Simulation summary

According to r2SCAN+rVV10, cubic GaP (111)B covered by WC-type ZrTe (11-20) has a shortest distance across the interface of 2.71 Å and an interfacial dipole of -0.61 eV.
According to r²SCAN, LaRhIn4 (Cmcm) has an orbital-resolved DOS at E_F for La 5d (eV⁻¹ per La atom) of 0.44, an orbital-resolved DOS at E_F for La 4f (eV⁻¹ per La atom) of 0.099, an orbital-resolved DOS at E_F for Rh 4d (eV⁻¹ per Rh atom) of 0.36, an orbital-resolved DOS at E_F for In 5s (eV⁻¹ per In atom) of 0.049 and an orbital-resolved DOS at E_F for In 5p (eV⁻¹ per In atom) of 0.23.